Computed values

According to r2SCAN meta-GGA, gallium monophosphide (R3̄m) has a conventional cell volume (hexagonal axes, Z = 6) of 243.8 Å³ and a volume per atom of 20.32 Å³.
According to r2SCAN meta-GGA, PtAu₃ (P4/mmm) has a volume of the conventional unit cell of 67.82 Å³ and a number of formula units Z of 1.
At the DFT (PBEsol) level, BaPbZrSnO₆ (Pmm2) shows a unit cell volume (Z = 1) of 141.9 Å³ and a volume per atom of 14.19 Å³.
According to r2SCAN meta-GGA, Ga₈BiAs₇ (F4̄3m) has a cell volume V (64 atoms) of 1524 Å³.
At the N12 level, InSb (Pmna) shows a unit-cell volume (Z = 8) of 430.3 Å³ and a volume per atom of 26.90 Å³.
At the r2SCAN meta-GGA level, CsKRbIrH₆ (F4̄3m) shows a cell volume V of 668.9 Å³, a number of atoms in the cell of 40 and a volume per atom of 16.72 Å³.
According to HSE06 hybrid DFT, CuIn3P2Te2 (P-4m2) has a volume of the conventional unit cell of 223.9 Å³ and a number of formula units Z of 1.
According to SevenNet-l3i5 (machine-learned potential), Pd6InBBi (P-6) has a unit cell volume of 145.0 Å³, a number of atoms in the cell of 9 and a volume per atom of 16.11 Å³.